DFT results

r2SCAN+rVV10 shifted to the HSE06 gap predicts that Cs4IrO4 [I4/m] has a refractive index at 589 nm (across c) of 2.13 and a refractive index at 589 nm (along c) of 1.92.

MACE-MPA-0 (machine-learned potential) predicts that Ga2Pd4ScZr [No. 187] has a shear modulus (Hill average) of 43.30 GPa, a Young's modulus (Hill average) of 116.5 GPa, an elastic constant C11 of 194.2 GPa, an elastic constant C12 of 104.9 GPa, an elastic constant C13 of 81.65 GPa and an elastic constant C33 of 205.5 GPa.

HSE12s predicts that Gd3GaO [Pm-3m] (-2.4% uniaxial strain along [001]) (remark: not the ground state) has a density of states within about 0.2 eV of the Fermi level of 0.457 states/eV per atom, a spin polarisation near the Fermi level of 40.58 %, a largest spin moment on one atom of 7.192 μB, an energy relative to the unstrained cell of 4.302 meV/atom and a uniaxial stress, positive in tension of -2.455 GPa.

r2SCAN+rVV10 gives TlCaVS4 [P21/m] an energy above hull of 37 meV/atom, a cohesive energy of 4.37 eV/atom, a density of 4.05 g/cm³ and a formation energy with spin-orbit coupling of -1.230 eV/atom.

HSE06 gives NaFe3(SO4)2(OH)6 [C2] a sizes of the largest moments within atomic spheres (Fe) of 4.08 μB.

vdW-DF2 gives In2LaNaP2 [No. 164] a volume of 26.4 Å³ per atom.

r2SCAN with HSE06 band edges gives a S interstitial in AsCu4KS4 [No. 4] (remark: further charges may be stable) a transition level above valence band (0/-2) of 1.51 eV and a transition level below conduction band (0/-2) of 0.74 eV.

vdW-DF2 gives Cl2HK [No. 166] a formation energy of -1.47 eV per atom.